Computed values

Formula, Space group, Functional, Result
GaInO₂, "R3̄m, no. 166", DFT (r2SCAN), cell volume V (hexagonal axes) 151.5 Å³; number of atoms in the cell 12
CrReO5, C2/c, r2SCAN+rVV10, volume of the conventional unit cell (Z = 4) 383.3 Å³